Computed values

Formula & Space group & Method & Result \\
\hline
zircon-type calcium chromate(VI) & - & RPBE & volume of the unit cell (Z = 4) 358.0 Å³; volume per atom 14.92 Å³ \\
Ba$_3$Hf$_2$O$_7$ & I4/mmm & r2SCAN+rVV10 & unit cell volume 376.1 Å³; number of formula units Z 2 \\
Mg2Sn3O5 & Imm2 & PBEsol & unit cell volume (Z = 2) 324.5 Å³; volume per atom 16.22 Å³ \\
AlB$_2$P$_2$Sb & P3m1 & HSE06 & cell volume (Z = 1) 99.92 Å³ \\
ScO$_2$H & R-3m & PBE & volume of the unit cell (hexagonal axes) 122.4 Å³; number of atoms in the cell 12 \\
Y$_9$C$_4$OI$_8$ & Pmmn & r2SCAN+rVV10 & volume of the conventional unit cell (Z = 2) 1206 Å³ \\
La$_2$Ni$_2$In & P4/mbm & r2SCAN & unit cell volume (10 atoms) 225.5 Å³ \\
KSbS$_2$ & C2/c & r2SCAN & unit cell volume 477.6 Å³; number of formula units Z 4 \\